{"compound": "gamma-MgH2", "space_group": "Pbcn", "method": "a symmetry test for piezoelectricity", "largest harvesting figure e31,f²/ε [GPa]": 0.0, "hydrostatic piezoelectric coefficient [pC/N]": 0.0, "largest piezoelectric shear coefficient [pC/N]": 0.0, "largest coupling of a shear thickness vibration [%]": 0.0}
{"compound": "TiSrSiO5", "space_group": "C2/c, #15", "method": "a symmetry test for piezoelectricity", "largest harvesting figure e31,f²/ε [GPa]": 0.0, "hydrostatic piezoelectric coefficient [pC/N]": 0.0, "largest piezoelectric shear coefficient [pC/N]": 0.0, "largest coupling of a shear thickness vibration [%]": 0.0}
{"compound": "α-TaO5P", "method": "a symmetry test for piezoelectricity", "largest harvesting figure e31,f²/ε [GPa]": 0.0, "hydrostatic piezoelectric coefficient [pC/N]": 0.0, "largest piezoelectric shear coefficient [pC/N]": 0.0, "largest coupling of a shear thickness vibration [%]": 0.0}